First-principles data

| Crystal | Space group | Functional | Mean interband ε2 from 800 to 2500 nm |
|---|---|---|---|
| Nb5GaGe2 | I4/mcm | r2SCAN meta-GGA | 40 |
| RhCu3Al6 | P3m1 | r2SCAN meta-GGA | 22 |
| HgPdRh2O6 | Cmmm | r2SCAN meta-GGA | 9.0 |
| Sc2TaRu3 | P4/mmm | r2SCAN meta-GGA | 21 |
| Y3Ag2Al7 | R-3m | r2SCAN meta-GGA | 27 |
| LaCoRuP2 | I-4m2 | r2SCAN meta-GGA | 27 |
| Ba2CaSn2Sb4 | C2/m | r2SCAN+rVV10 | 21 |
| Sc2Pt5Ga | Pbam | r2SCAN meta-GGA | 24 |